With r²SCAN+U, we obtain for CaCoP2O7 in P-1 a mean on site force constant (Ca) of 118 N/m, a mean on site force constant (Co) of 142 N/m, a mean on site force constant (P) of 1027 N/m and a mean on site force constant (O) of 360 N/m. Calculations on TiCoF6 in #148 with r²SCAN+U yield a mean on site force constant (Co) of 200 N/m, a mean on site force constant (Ti) of 487 N/m and a mean on site force constant (F) of 134 N/m. Calculations on brannerite-type Ti2ThO6 with r²SCAN yield a mean on site force constant (Th) of 277 N/m, a mean on site force constant (Ti) of 344 N/m and a mean on site force constant (O) of 198 N/m. Calculations on SrAg2SnSe2S2 in C2 with r²SCAN+rVV10 yield a mean on site force constant (Ag) of 57 N/m, a mean on site force constant (Sr) of 39 N/m, a mean on site force constant (Sn) of 219 N/m, a mean on site force constant (Se) of 104 N/m and a mean on site force constant (S) of 108 N/m. With r²SCAN, we obtain for ZrAs2O7 in #15 a mean on site force constant (Zr) of 363 N/m, a mean on site force constant (As) of 793 N/m and a mean on site force constant (O) of 286 N/m. With r²SCAN+rVV10, we obtain for ZrHf3S8 in #166 a mean on site force constant (Hf) of 187 N/m, a mean on site force constant (Zr) of 179 N/m and a mean on site force constant (S) of 136 N/m. With r²SCAN+rVV10, we obtain for InRbS2 in #140 a mean on site force constant (Rb) of 40 N/m, a mean on site force constant (In) of 162 N/m and a mean on site force constant (S) of 107 N/m. With r²SCAN, we obtain for ScZn12 in I4/mmm a mean on site force constant (Sc) of 72 N/m and a mean on site force constant (Zn) of 88 N/m.